Simulation summary

crystal	space group	case	method	remark	result
Sn2Zn2Cu4TeS5Se2	P1	dopants on mutually distant sites	MACE-MPA-0+D3(BJ) (machine-learned potential)	-	defect pairing energy (negative when pairing is favourable) -0.102 eV
CaPdIn2 intermetallic	-	slab model of the (001) surface, around 8 angstroms thick, outermost indium swapped out for cadmium	PBEsol	-	electron work function 3.92 eV
LaOTeSe2	P4/nmm	-	r2SCAN+rVV10	-	magnetization M 0.00 Bohr magnetons per atom
Ti2Pt2InBi intermetallic	I-42d	p-type carriers	r2SCAN + SOC	The undoped crystal's own electrons and holes change the coefficient by 10 μV/K or more up to 10¹⁸ per cm³ at 600 K and up to 10¹⁹ at 900 K, and the second set's often at heavier doping and lower temperature too. Those values hang on the gap, and on giving electrons and holes the same relaxation time	Seebeck coefficient S at T = 600 K and doping concentration 1e+18 cm⁻³ 644 μV K⁻¹; Seebeck coefficient S at T = 600 K and doping concentration 1e+19 cm⁻³ 506 μV K⁻¹; Seebeck coefficient S at T = 600 K and doping concentration 1e+20 cm⁻³ 310 μV K⁻¹; Seebeck coefficient S at T = 600 K and doping concentration 1e+21 cm⁻³ 128 μV K⁻¹
Sr5SSe4	I4/mmm	pressurized to 3 GPa	PBEsol	-	lowest q = 0 optical phonon frequency ν_opt (minus sign if imaginary) 41.72 cm⁻¹; average electronic part of the relative permittivity 5.452; orientationally averaged refractive index in the long-wavelength limit 2.335; birefringence n_∥ − n_⊥ relative to the optic axis -0.003
HfTa2Nb4 intermetallic	I4/mmm	-	r2SCAN	-	magnetization M 0.00 Bohr magnetons per atom
Y6Ni2Ru	Immm	-	r2SCAN	-	atomic volume 23.7 Å³ per atom
AlGaMgTe3Se	P1	-	r2SCAN+rVV10	-	magnitude of the Ga quadrupole coupling constant 3.47 MHz; highest zero-field quadrupole resonance frequency of the Ga nuclei 1.74 MHz; electric field gradient V_zz at Al 0.47 ×10²¹ V/m²; aluminum electric field gradient (EFG) asymmetry parameter 0.42; magnitude of the Al quadrupole coupling constant 1.68 MHz; highest zero-field quadrupole resonance frequency of the Al nuclei 0.487 MHz